Crystal, Space group, System, Theory, Remark, Result
Ag₂MgSiTe₄, I-42m, "Si antisite on the Mg site, at the defect's most favorable μ limit", r2SCAN+rVV10 with HSE06 band edges, further charges may be stable, formation energy in the +1 charge state with the Fermi level at the valence band maximum 0.90 eV; formation energy in the 0 charge state with the Fermi level at the valence band maximum 1.31 eV; formation energy in the -1 charge state with the Fermi level at the valence band maximum 2.71 eV; formation energy in the -2 charge state with the Fermi level at the valence band maximum 4.01 eV
double perovskite LiLa₂TaO₆, -, -, HSE06, -, HSE06 BTE lattice thermal conductivity κL in the best-conducting direction at 300 K 1.98 W/(m·K)
LaAu9Zn3, C2/m, -, r2SCAN, -, magnetization M 0.00 μB per atom
Sc₂Rh₆C, Fm-3m, -, r2SCAN, -, computed energy gap 0.00 eV